DFT results

Calculations on L12 LaTl$_{3}$ (space group Pm$\bar{3}$m) with PBEsol yield a unit-cell volume of 110.1 Å³, a number of atoms in the cell of 4 and a volume per atom of 27.53 Å³. With r2SCAN, we obtain for Ta2CrB2 (space group P4/mbm) a unit-cell volume (10 atoms) of 112.8 Å³. With PET-OMat-S (machine-learned potential), we obtain for Au4Cu2Ga (space group I4/mmm) (remark: doubtful: it relaxed to a cell whose proportions differ from the given one's by over 8%) a unit-cell volume (Z = 2) of 237.5 Å³. Calculations on AlZn$_{3}$GaSe$_{6}$ (space group R3m) with r²SCAN+D3(BJ) yield a unit-cell volume (hexagonal axes) of 740.3 Å³ and a number of atoms in the cell of 33. Calculations on AuSi$_{2}$Sb$_{2}$ (space group C2/c) with PET-OMat-S (machine-learned potential) (remark: doubtful: it relaxed to a cell whose proportions differ from the given one's by over 8%) yield a unit-cell volume of 489.2 Å³ and a number of formula units Z of 4. Calculations on Ni$_{3}$Sn$_{4}$ (space group C2/m) with r2SCAN yield a unit-cell volume (14 atoms) of 248.4 Å³. Calculations on Cd$_{2}$ZnTe$_{3}$ (space group I$\bar{4}$m2) with Stillinger-Weber (force field) yield a unit-cell volume (12 atoms) of 383.9 Å³. With r²SCAN+rVV10, we obtain for RuCo$_{4}$Al$_{5}$ (space group P4/mmm) a unit-cell volume (10 atoms) of 116.4 Å³.